DFT-r2SCAN run on SnZn₂Rh₄Ni in P4/mmm, tetragonal finished: reflectivity for light of wavelength 450 nm = 56 %, reflectivity for light of wavelength 550 nm = 58 %, reflectivity for light of wavelength 633 nm = 59 %, reflectivity for light of wavelength 650 nm = 59 %
DFT-r2SCAN run on GaZn₂Zr₂ in P4/mbm, tetragonal finished: reflectivity for light of wavelength 450 nm = 50 %, reflectivity for light of wavelength 550 nm = 54 %, reflectivity for light of wavelength 633 nm = 53 %, reflectivity for light of wavelength 650 nm = 54 %
DFT-r2SCAN run on ZnIrNi₂B in P4/mmm, tetragonal finished: reflectivity for light of wavelength 450 nm = 48 %, reflectivity for light of wavelength 550 nm = 56 %, reflectivity for light of wavelength 633 nm = 59 %, reflectivity for light of wavelength 650 nm = 60 %
DFT-r2SCAN run on BiRh₄La in F4̄3m, cubic finished: reflectivity for light of wavelength 450 nm = 53 %, reflectivity for light of wavelength 550 nm = 67 %, reflectivity for light of wavelength 633 nm = 68 %, reflectivity for light of wavelength 650 nm = 67 %
DFT-r2SCAN run on Ni₃Er₂B₆ in Cmmm, orthorhombic finished: reflectivity for light of wavelength 450 nm = 48 %, reflectivity for light of wavelength 550 nm = 52 %, reflectivity for light of wavelength 633 nm = 59 %, reflectivity for light of wavelength 650 nm = 59 %
DFT-r2SCAN run on Zn₄MgCa₃ in P4/mmm, tetragonal finished: reflectivity for light of wavelength 450 nm = 65 %, reflectivity for light of wavelength 550 nm = 60 %, reflectivity for light of wavelength 633 nm = 66 %, reflectivity for light of wavelength 650 nm = 66 %
DFT-r2SCAN run on MnTa₃ in Immm, orthorhombic finished: reflectivity for light of wavelength 450 nm = 59 %, reflectivity for light of wavelength 550 nm = 60 %, reflectivity for light of wavelength 633 nm = 61 %, reflectivity for light of wavelength 650 nm = 62 %
DFT-r2SCAN run on ScFe3B2 in P6/mmm finished: reflectivity for light of wavelength 450 nm = 48 %, reflectivity for light of wavelength 550 nm = 57 %, reflectivity for light of wavelength 633 nm = 58 %, reflectivity for light of wavelength 650 nm = 59 %
DFT-r2SCAN run on Zn₄PtSc in Pmma, orthorhombic finished: reflectivity for light of wavelength 450 nm = 55 %, reflectivity for light of wavelength 550 nm = 55 %, reflectivity for light of wavelength 633 nm = 59 %, reflectivity for light of wavelength 650 nm = 59 %
DFT-r2SCAN run on In₂Ni₄N in I4/mmm, tetragonal finished: reflectivity for light of wavelength 450 nm = 45 %, reflectivity for light of wavelength 550 nm = 41 %, reflectivity for light of wavelength 633 nm = 49 %, reflectivity for light of wavelength 650 nm = 51 %
DFT-r2SCAN run on NiHf₄C₂ in Cmcm, orthorhombic finished: reflectivity for light of wavelength 450 nm = 40 %, reflectivity for light of wavelength 550 nm = 46 %, reflectivity for light of wavelength 633 nm = 47 %, reflectivity for light of wavelength 650 nm = 48 %
r2SCAN+rVV10 run on ordered La₃IrSe₁.₅S₀.₅ in C2/m, monoclinic finished: reflectivity for light of wavelength 450 nm = 37 %, reflectivity for light of wavelength 550 nm = 27 %, reflectivity for light of wavelength 633 nm = 20 %, reflectivity for light of wavelength 650 nm = 19 %
DFT-r2SCAN run on CaLaGa3 in Cmcm finished: reflectivity for light of wavelength 450 nm = 47 %, reflectivity for light of wavelength 550 nm = 50 %, reflectivity for light of wavelength 633 nm = 48 %, reflectivity for light of wavelength 650 nm = 47 %
DFT-r2SCAN run on InAg₄Sc in P6/mmm, hexagonal finished: reflectivity for light of wavelength 450 nm = 48 %, reflectivity for light of wavelength 550 nm = 40 %, reflectivity for light of wavelength 633 nm = 63 %, reflectivity for light of wavelength 650 nm = 66 %
DFT-r2SCAN run on Al₄Ga₃Zn in Imm2, orthorhombic finished: reflectivity for light of wavelength 450 nm = 88 %, reflectivity for light of wavelength 550 nm = 88 %, reflectivity for light of wavelength 633 nm = 89 %, reflectivity for light of wavelength 650 nm = 88 %
DFT-r2SCAN run on AlB₂ in P6/mmm, hexagonal finished: reflectivity for light of wavelength 450 nm = 45 %, reflectivity for light of wavelength 550 nm = 55 %, reflectivity for light of wavelength 633 nm = 75 %, reflectivity for light of wavelength 650 nm = 79 %